DFT results

According to DFT (r2SCAN), Ga2SeS2 (Cc, no. 9) has a Cv (T = 50 K) of 33.5 J/(mol K), a Cv (T = 100 K) of 68.5 J/(mol K), a Cv (T = 200 K) of 101.5 J/(mol K), a Cv (T = 298 K) of 113.0 J/(mol K), a Cv (T = 600 K) of 121.5 J/(mol K) and a Cv (T = 1000 K) of 123.5 J/(mol K). At the DFT (r2SCAN) level, YZrCu (P4/nmm) shows an E above hull of 57 meV/atom, a cohesive energy E_c of 4.67 eV per atom, a DOS at E_F of 0.53 per eV per atom, a bare electronic specific heat coefficient γ of 3.72 mJ/(mol K²) and a ρ_calc of 5.96 g/cm^3. According to r2SCAN+rVV10, barium silver bismuth phosphide (BaAg2BiP) (P4/nmm, no. 129) has an E above hull of 37 meV/atom, a cohesive energy E_c of 3.44 eV per atom, a DOS at E_F of 0.24 per eV per atom, a bare electronic specific heat coefficient γ of 2.85 mJ/(mol K²), a ρ_calc of 7.94 g/cm^3 and a ΔE_f with SOC of -0.501 eV per atom. According to DFT (r2SCAN), Sr6Co(CN2)2N3 (P2_12_12, no. 18) has a Cv (T = 50 K) of 82 J/(mol K), a Cv (T = 100 K) of 187 J/(mol K), a Cv (T = 200 K) of 277 J/(mol K), a Cv (T = 298 K) of 317 J/(mol K), a Cv (T = 600 K) of 362 J/(mol K) and a Cv (T = 1000 K) of 381 J/(mol K). According to DFT (r2SCAN), intermetallic LaMg2Pd (Cmcm, no. 63) has a S_vib(50 K) of 21.2 J/(mol K), a S_vib(100 K) of 58.0 J/(mol K), a S_vib(200 K) of 113.6 J/(mol K), a S_vib(298 K) of 150.8 J/(mol K), a S_vib(600 K) of 218.4 J/(mol K) and a S_vib(1000 K) of 269.2 J/(mol K). According to PBEsol+DMFT, the (100) surface of YTi2Ga2 (I4/mmm) (6.0 Å film) has a linear specific heat coefficient γ of 31.965 mJ/(mol K²). At the a learned potential, harmonic, at constant volume, on a structure that the potential relaxed and DFT didn't level, Ruddlesden-Popper distrontium titanate (Sr2TiO4) (I4/mmm, no. 139) shows a harmonic heat capacity at 298 K by a learned potential of 142.1 J/(mol K). Experimentally, Sr2TiO4 (I4/mmm) has a heat capacity of 34.34 cal/(mol K) (298 K). According to PBEsol+DMFT, rubidium niobium iodide (Rb2NbI6) (Fm-3m, no. 225) has a linear specific heat coefficient γ of 62.757 mJ/(mol K²). According to PET-OMAD-S (machine-learned potential), rock-salt CsBr (Fm-3m) has an average linear thermal expansion coefficient at 300 K of 39.60 ×10⁻⁶ K⁻¹, an average Grüneisen parameter at 300 K of 1.610, an isobaric heat capacity at 300 K of 52.38 J/(mol K) and an entropy at 298.15 K of 117.90 J/(mol K). In experiments on CsBr (CsCl structure, Pm-3m), the Grüneisen parameter is 2 (high-temperature limit). In experiments on CsBr (Pm-3m), the linear thermal expansion coefficient is 47.9 10⁻⁶/K (293 to 323 K), the heat capacity is 52.93 J/(mol K) (298 K) and the standard entropy is 117 J/(mol K) (298 K). At the PBEsol+DMFT level, magnesium gold cobalt carbide (MgAu2CoC) (P4/mmm, no. 123) shows a linear specific heat coefficient γ of 21.130 mJ/(mol K²). At the DFT (r2SCAN) level, intermetallic Ba2TlIn (Amm2, no. 38) shows an E above hull of 3 meV/atom, a cohesive energy E_c of 2.69 eV per atom, a DOS at E_F of 0.26 per eV per atom, a bare electronic specific heat coefficient γ of 2.48 mJ/(mol K²), a ρ_calc of 6.67 g/cm^3 and a ΔE_f with SOC of -0.576 eV per atom. At the DFT (r2SCAN) level, CaLa2Cu2Al7 (R-3m) shows an E above hull of 32 meV/atom, a cohesive energy E_c of 4.02 eV per atom, a DOS at E_F of 0.40 per eV per atom, a bare electronic specific heat coefficient γ of 11.4 mJ/(mol K²) and a ρ_calc of 4.44 g/cm^3. According to DFT (r2SCAN), holmium aluminum carbide (Ho3AlC) (Pm-3m, no. 221) has an E above hull of 0.0 meV/atom, a DOS at E_F of 0.10 per eV per atom, a bare electronic specific heat coefficient γ of 1.20 mJ/(mol K²) and a ρ_calc of 7.82 g/cm^3. At the DFT (r2SCAN) level, calcium bismuth ruthenium oxide (CaBi3Ru4O14) (C2, no. 5) shows an E above hull of 0.0 meV/atom, a cohesive energy E_c of 4.81 eV per atom, a DOS at E_F of 0.21 per eV per atom, a bare electronic specific heat coefficient γ of 11.0 mJ/(mol K²), a ρ_calc of 7.90 g/cm^3 and a ΔE_f with SOC of -1.388 eV per atom. At the r2SCAN+rVV10 level, Y2NBrCl (P3m1, no. 156) shows an E above hull of 2 meV/atom, a cohesive energy E_c of 5.42 eV per atom, a DOS at E_F of 0.27 per eV per atom, a bare electronic specific heat coefficient γ of 3.15 mJ/(mol K²) and a ρ_calc of 4.79 g/cm^3. According to DFT (r2SCAN), potassium chromium sulfide (K2Cr3S6) (C2/m, no. 12) has an E above hull of 18 meV/atom, a cohesive energy E_c of 3.88 eV per atom, a DOS at E_F of 0.43 per eV per atom, a bare electronic specific heat coefficient γ of 11.1 mJ/(mol K²) and a ρ_calc of 2.99 g/cm^3. According to PBEsol+DMFT, intermetallic ScNiAl2 (Cmcm, no. 63) has a linear specific heat coefficient γ of 4.476 mJ/(mol K²). According to DFT (r2SCAN), niobium antimonide (Nb5Sb) (Cmmm, no. 65) has an E above hull of 80 meV/atom, a cohesive energy E_c of 5.95 eV per atom, a DOS at E_F of 0.79 per eV per atom, a bare electronic specific heat coefficient γ of 11.16 mJ/(mol K²), a ρ_calc of 8.78 g/cm^3 and a ΔE_f with SOC of -0.163 eV per atom. At the DFT (r2SCAN) level, intermetallic BaPtZn2 (R-3m, no. 166) shows an E above hull of 13 meV/atom, a cohesive energy E_c of 3.25 eV per atom, a DOS at E_F of 0.46 per eV per atom, a bare electronic specific heat coefficient γ of 4.32 mJ/(mol K²), a ρ_calc of 8.07 g/cm^3 and a ΔE_f with SOC of -0.574 eV per atom. At the DFT (r2SCAN) level, barium palladium scandium oxide (Ba3Pd2ScO9) (P-3m1, no. 164) shows an E above hull of 59 meV/atom, a cohesive energy E_c of 5.03 eV per atom, a DOS at E_F of 0.54 per eV per atom, a bare electronic specific heat coefficient γ of 19.2 mJ/(mol K²) and a ρ_calc of 6.73 g/cm^3. According to a learned potential, harmonic, at constant volume, without any electrons' part, on a structure that the potential relaxed and DFT didn't, CsPt9CuSiAs2 (Amm2, no. 38) has a harmonic heat capacity at 298 K by a learned potential of 332 J/(mol K). At the PBEsol+DMFT level, intermetallic TiTa2Mo3 (P4/mmm, no. 123) shows a linear specific heat coefficient γ of 18.498 mJ/(mol K²). According to PBEsol+DMFT, Ta2MoSe4Te2 (P3m1, no. 156) has a linear specific heat coefficient γ of 15.876 mJ/(mol K²). According to PBEsol+DMFT, columbium (Nb) (Fd-3m, no. 227) has a linear specific heat coefficient γ of 2.411 mJ/(mol K²). In experiments on Nb (Im-3m), the Sommerfeld coefficient is 7.8 mJ/(mol K²) (normal state, critically selected value, low-temperature calorimetry).